With r²SCAN+U, we obtain for monoclinic perovskite LaVO3 a calculated volume deformation potential of the minimum direct band gap of 0.94 eV and a K of 177 GPa.
Calculations on Bi6MgO4(PO4)4 (P-1, triclinic) with r2SCAN yield a calculated volume deformation potential of the minimum direct band gap of -0.16 eV and a K of 69.0 GPa.